Formula & Space group & Functional & Shear modulus [GPa] & Young's modulus [GPa] \\
\hline
scheelite-type ReTlO$_4$ & - & r2SCAN+rVV10 & 8 & 22 \\
W$_2$EuSi$_2$C & P4/mmm, no. 123 & r2SCAN & 114 & 281 \\
Be$_2$CaO$_3$ & Cmc2$_1$, no. 36 & r2SCAN & 87.9 & 222 \\
Dy$_2$O$_2$S & P$\bar{3}$m1, no. 164 & r2SCAN+rVV10 & 75 & 189 \\